- alpha-SnO: r2SCAN+rVV10 mass-specific heat capacity at room temperature 0.324 J/g·K
- MnZnGeO4 (Pnma): r2SCAN+U mass-specific heat capacity at room temperature 0.538 J/g·K
- V2Mg3O8 (Cmce): DFT (r2SCAN) mass-specific heat capacity at room temperature 0.775 J/g·K